First-principles data

Zn2SiTe4 in I-4, #82, temperature: 300 / Boltzmann equation in r2SCAN / average κ_L (r2SCAN, 300 K): 5.32 W/m-K / lattice thermal conductivity along the least conductive direction at 300 K (BTE, r2SCAN): 4.15 W/m-K / lattice thermal conductivity anisotropy ratio κ_max/κ_min at 300 K (BTE, r2SCAN): 1.42 / mean relative spectral width of the phonon modes at 300 K from Boltzmann transport theory at the r²SCAN level: 0.84 % / wave-like tunneling fraction of the lattice thermal conductivity at 300 K from the Boltzmann transport equation with r2SCAN: 0.84 %
Ni2TaB4 in Immm, #71 / r2SCAN meta-GGA / smallest boron–boron separation d_min: 1.76 Å / NN Ni–B separation: 2.06 Å / NN Ta–B separation: 2.38 Å